{"compound": "CaMn2Sn2", "space_group": "#139", "system": "lattice parameters set to BaMn2Sn2 values", "method": "PET-OMat-S (machine-learned potential)", "lowest zone-center optical phonon frequency (negative if imaginary) [cm-1]": 29.66}
{"compound": "Sr4Nb2O9", "space_group": "#176", "system": "free carriers (electrons)", "method": "HSE06 + spin-orbit coupling", "Seebeck coefficient S at T = 900 K and doping concentration 1e+18 cm⁻³ [uV/K]": -748, "Seebeck coefficient S at T = 900 K and doping concentration 1e+19 cm⁻³ [uV/K]": -550, "Seebeck coefficient S at T = 900 K and doping concentration 1e+20 cm⁻³ [uV/K]": -353, "Seebeck coefficient S at T = 900 K and doping concentration 1e+21 cm⁻³ [uV/K]": -159}
{"compound": "AgIn2AsS2", "space_group": "I-4m2", "system": "Ag on In's site", "method": "r2SCAN+rVV10 with HSE06 band edges", "remark": "further charges may be stable", "unpaired electron count at charge -1": 1}
{"compound": "NaSbS2", "system": "(001) film, about 11 Å thick, with Tl for the outermost Na", "method": "DFT (PBEsol)", "mean distance to the closest neighbouring atom [Å]": 2.577, "separation of the outermost nuclei along the surface normal [Å]": 10.60, "minimum distance d_min from a substitution site to any atom in the rest of the slab [Å]": 3.009}
{"compound": "K2ZnPbO4", "space_group": "#10", "method": "HSE06 hybrid DFT", "cell volume per atom [Å3/atom]": 14.2}
{"compound": "Cu2HgSnS4", "space_group": "#121", "system": "Mg on the Cu site, at the defect's most favorable μ limit", "method": "r2SCAN with HSE06 band edges", "remark": "further charges may be stable", "E_form (EF at midgap) [eV]": 0.40}
{"compound": "palladium selenate", "space_group": "#15", "method": "G₀W₀@r2SCAN", "computed minimum direct G0W0 band gap without excitonic effects [eV]": 3.73}
{"compound": "Sr2Pd3Ga9", "space_group": "#15", "method": "r2SCAN meta-GGA", "Sr 4d contribution to N(EF) in states per eV per Sr atom": 0.26, "Pd 4d contribution to N(EF) in states per eV per Pd atom": 0.11, "Ga 4s contribution to N(EF) in states per eV per Ga atom": 0.039, "Ga 4p contribution to N(EF) in states per eV per Ga atom": 0.15}
{"compound": "Ti4NbZn3", "space_group": "#47", "method": "r2SCAN meta-GGA", "shear modulus G [GPa]": 53.2, "tensile modulus [GPa]": 139, "Poisson's ratio": 0.31, "mass density [g/cc]": 6.27, "K [GPa]": 120, "universal anisotropy index A^U": 1.7}
{"compound": "BaScS2F", "space_group": "#123", "method": "r2SCAN meta-GGA", "r.m.s. amplitude of thermal vibration of F along the c-axis at T = 298 K [Å]": 0.072, "rms displacement of F perpendicular to c at 298 K [Å]": 0.149}
{"compound": "Li2CoSi2O6", "space_group": "#43", "method": "r2SCAN+U", "mean Li Bader volume [Å3]": 3.1, "mean Co Bader volume [Å3]": 11.1, "mean Si Bader volume [Å3]": 2.8, "mean O Bader volume [Å3]": 16.7}
{"compound": "YRu2P2(001) surface", "space_group": "#139", "system": "a half layer of Y termination above P", "method": "r2SCAN meta-GGA", "WF [eV]": 2.57}
{"compound": "CsCl-type RhIn", "space_group": "#221", "system": "Ta on the Rh site, site fraction 1/16", "method": "DFT (PBEsol)", "DOS near EF (about ±0.4 eV) [states/eV per atom]": 0.532}
{"compound": "GeS(100) deposited on Sc2O2S(0001)", "method": "r2SCAN+rVV10 with HSE06 band edges", "barrier height for holes going from GeS to Sc2O2S [eV]": 0.63, "barrier height for electrons going from Sc2O2S to GeS [eV]": -0.92}
{"compound": "AuRuTe4(001) surface", "space_group": "#10", "system": "a half layer of Au termination above Te", "method": "r2SCAN+rVV10", "mean tensile surface stress (τ11 + τ22)/2 [N/m]": 1.5}
{"compound": "Ba2Sn2S5", "space_group": "#12", "method": "r2SCAN+rVV10", "Ba 5d contribution to N(EF) in states per eV per Ba atom": 0.014, "Sn 5s contribution to N(EF) in states per eV per Sn atom": 0.065, "Sn 5p contribution to N(EF) in states per eV per Sn atom": 0.023, "S 3p contribution to N(EF) in states per eV per S atom": 0.036}